{"formula": "chalcopyrite CaGeN₂ (001)/hexagonal GaN (112̄0) heterointerface", "xc": "r2SCAN+rVV10 with HSE06 band edges", "valence band discontinuity ΔEv (positive if higher in CaGeN₂) [eV]": -0.776, "conduction band discontinuity ΔEc (positive if higher in CaGeN₂) [eV]": 0.0334}
{"formula": "Lu₂Ru₂O₇", "sg": "#227", "case": "neutral lutetium vacancy (VLu), Lu-rich chemical potentials", "xc": "DFT (r2SCAN)", "energy of formation [eV]": 9.20}
{"formula": "Ca2Mg5Ag4", "sg": "Fmmm", "xc": "DFT (r2SCAN)", "interband imaginary permittivity ε″ at 3 eV": 4.6, "interband imaginary permittivity ε″ at 5 eV": 2.7}
{"formula": "hexagonal gallium(II) sulfide", "xc": "DFT (r2SCAN)", "fixed-lattice dE_VBM/dT at 300 K [meV/K]": 0.11, "zero-point renormalization of the valence band maximum at fixed lattice parameters [meV]": 39, "valence band edge shift at 300 K (fixed lattice) [meV]": 59}
{"formula": "hexagonal SrAs (101̄0) covered by hexagonal Pt₂B (0001)", "xc": "r2SCAN+rVV10 with HSE06 band edges", "remark": "this method failed a lab check: a barrier's change between two metals on one substrate", "ΦBn [eV]": 0.04, "ΦBp [eV]": 0.53}
{"formula": "Hf2Ta2C3", "sg": "C2/m", "xc": "DFT (r2SCAN)", "DOS at EF [per eV per atom]": 0.27}
{"formula": "C4H4F3LiO6S", "sg": "P21/c", "xc": "r2SCAN+rVV10", "m*_DOS (electrons) [m₀]": 5.1, "NC (300 K) [cm^-3]": 2.9e+20, "gap to the next-higher conduction band [eV]": 0.00, "effective hole mass [m₀]": 6.4, "m*_DOS,h [m₀]": 5.2, "effective DOS Nv (T = 300 K) [cm^-3]": 2.9e+20}
{"formula": "Ra₂Ru₇O₁₈", "sg": "#2", "xc": "DFT (r2SCAN)", "electron occupation of the 4d subshell per ruthenium atom": 5.8, "centroid of the occupied Ru 4d PDOS (E_VBM = 0) [eV]": -4.10, "electron occupation of the 2p subshell per oxygen atom": 4.8, "centroid of the occupied O 2p PDOS (E_VBM = 0) [eV]": -4.26}